Task: estimate the r2SCAN result for Nb₄AuSiC₂ in P6̄m2.
Answer: resistivity–mean free path product along the worst axis 26.1 ×10⁻¹⁶ Ω m²

Task: estimate the PBEsol result for TiW₂Ir in P4₂/mmc.
Answer: elastic constant C33 522.1 GPa, elastic constant C44 98.91 GPa, VRH Poisson's ratio 0.303, polycrystalline longitudinal sound velocity 5.290 km s⁻¹, speed of sound (shear waves, polycrystal) 2.811 km s⁻¹ and Debye temperature from elastic constants 377.1 K

Q: What does PBEsol, for the best-conducting or the mean polarisation give for CaTaN₂ in R3̄m (wavelength: 633, thickness: 10)?
A: The lowest plasmon energy (best-conducting or mean polarization) is 1.81 eV and the photon energy at which the imaginary part of the interband dielectric function reaches 1 (highest-conductivity polarization or polarization average) is 0.55 eV.

Task: estimate the r2SCAN result for a disordered solid solution of TiₓHf₁₋ₓP₂ (x = 0.25) in Pnma.
Answer: mixing energy 15.5 meV per atom, solid-solution interaction parameter W 0.249 eV per shared site, density 7.23 g/cm³ and volume expansion relative to Vegard's rule 0.4 %

Q: What does r2SCAN give for the holmium digallide (101̄0) surface in P6/mmm (top layer a half layer of Ho, then Ga)?
A: The surface formation energy is 1.53 J/m^2.

Task: estimate the r2SCAN+rVV10 with HSE06 band edges result for a S self-interstitial in KDyS₂ in R3̄m.
Answer: unpaired-spin count for q = +2 0.00, unpaired-spin count for q = +1 1, unpaired-spin count for q = 0 0.00 and unpaired-spin count for q = -2 0.00

Q: What does OFR2 give for NbMo₂Se₂Te₄ in P3m1 (at a pressure of 1.5 GPa)?
A: The theoretical electronic band gap is 0.00 eV.

Q: What does r2SCAN give for BaCaMgF₆ in P3̄1c (remark: has imaginary modes; without LO-TO splitting)?
A: The highest Γ-point phonon frequency is 508 cm^-1.